Simulation summary

Measurements on Pt (Fm-3m) find a Sommerfeld coefficient of 6.63 mJ/(mol K²) (low-temperature specific heat) and a plasma energy of 6.6 eV (300 K, infrared Drude fit). r²SCAN predicts that Pt (Fm-3m) has a relative width of the superconducting gap distribution of 66 %, a London penetration length of 28 nm, a ξ of 240 nm, a phonon-enhanced Sommerfeld coefficient of 7.7 mJ/(K² mol of formula units), a N(EF) for both spins of 2.02 per eV per atom and an unscreened plasma energy ħω_pl of 8.9 eV.